Within DFT (r2SCAN), the (001) BaZr2Ir4Al2 surface [P4/nmm] is found to have a vacuum work function of 1.97 eV.

SrYBi [I4/mmm] was studied in r2SCAN+rVV10, where its density of states at the Fermi level equals 0.54 per eV per atom.

Ti3AuAl2 [P4/mmm] was studied in HSE12, where its cell volume per atom equals 16.1 Å³/atom.

the junction between silver niobate and potassium niobate on SrTiO3(001) was studied in a dielectric-dependent hybrid + SOC, where its VBM of the first layer relative to the second layer equals 0.895 eV, its calculated Eg(first layer) equals 2.178 eV and its calculated Eg(second layer) equals 2.983 eV.

La2ZnRuO6 [R-3] was studied in DFT (r2SCAN), where its magnitude of e²qQ/h at the Zn site equals 4.22 MHz, its max. NQR freq. (Zn) equals 1.27 MHz, its Ru-site Vzz equals -17.4 ×10²¹ V/m², its ηQ(Ru) equals 0.00, its magnitude of e²qQ/h at the Ru site equals 194 MHz and its max. NQR freq. (Ru) equals 58.2 MHz.

Zn2NI [Pbca] was studied in hybrid DFT (HSE06), where its calculated bandgap energy equals 2.92 eV.

BiMgO3 [P2_1/c] was studied in hybrid DFT (HSE06), where its calculated bandgap energy equals 2.36 eV.

ordered Hg0.5Zn0.5O [R-3m] (at T = 300 K) was studied in DFT (r2SCAN), where its constant-volume heat capacity equals 2.59 MJ/(m³ K) and its 100 × F_cubic/F_harmonic at classical thermal displacements equals 19.